Calculated properties

Zn4Al in R-3m, (0001) surface, 10.9 Å film
functional: DFT (r2SCAN)
mean NN distance: 2.757 angstrom
film thickness measured between the outermost atomic centers: 8.968 angstrom
shortest interatomic contact: 2.757 angstrom

BaNiS₂ in P4/nmm
functional: hybrid DFT (HSE06)
calculated bandgap: 0.80 eV

CsNaBi in P-1
functional: r2SCAN shifted to the HSE06 gap with spin–orbit coupling
calculated absorption onset relative to the band gap: 0.20 eV
photon energy hν at the 10 per micron onset of direct absorption: 1.06 eV
direct-transition absorption coefficient α(589 nm): 23 per μm
η_max of an ideal 0.5 μm thick solar cell (direct transitions only): 5.2 %

Ni4Zn3Te in P4/nmm, (001) surface
functional: DFT (r2SCAN)
E_vac − EF: 4.44 eV

BaIr₂In₃ in Cmcm
functional: DFT (r2SCAN)
C11: 79.7 GPa
C12: 83.6 GPa
C13: 45.3 GPa
C22: 155 GPa
C23: 69.8 GPa
C33: 182 GPa

Sr₂MgCrN₄ in Pmmn
functional: r2SCAN shifted to the HSE06 gap
zero-frequency electronic refractive index: 2.45
optical dielectric constant: 5.99
real part of the complex refractive index at 589 nm: 2.72
double refraction at long wavelengths: 0.093
birefringence (λ = 589 nm): 0.274
photon energy hν at the 1 per micron onset of direct absorption: 2.03 eV

AgZn₆In in Pmm2
functional: DFT (r2SCAN)
calculated bandgap: 0.00 eV

Ag₂HgSnTe₂S₂ (001) surface in Fmm2, half a layer of Ag termination above 2 S and, on the other side, half a layer of Ag termination above 2 Te
functional: r2SCAN+rVV10
mean E_surf: 0.38 J/m2
average of the principal surface stresses (mean of both faces, tension positive): -0.2 N/m